Formula, Symmetry, Case, Functional, Result
orthorhombic NiSnTe, Pmn21, "(011) face, top layer half a plane of Te, then Te and 2 Ni", r²SCAN, electron work function 4.77 eV
hexagonal Mg3Ir2PdIn3, P-62m, -, SevenNet-l3i5 (machine-learned potential), elastic stiffness c44 28.22 GPa; Hill-averaged Poisson ratio 0.371; v_L (polycrystal) 3.974 km s⁻¹; transverse sound velocity v_t of the polycrystalline aggregate 1.800 km s⁻¹; θ_D from the mean sound velocity 230.8 K
Pd3Te2 (021)/TiSi (110), -, -, r²SCAN+rVV10, work of separation W_sep 2.39 J m⁻²; minimum atom–atom distance between film and substrate 2.30 Å; work function of Pd3Te2 minus that of TiSi 0.44 eV
monoclinic Ca2Mg5Si8O22F2, C2/m, hole carriers, r²SCAN + SOC, "S (600 K, doping 1e+18 cm⁻³) 741 μV/K; S (600 K, doping 1e+19 cm⁻³) 543 μV/K; S (600 K, doping 1e+20 cm⁻³) 344 μV/K; S (600 K, doping 1e+21 cm⁻³) 146 μV/K"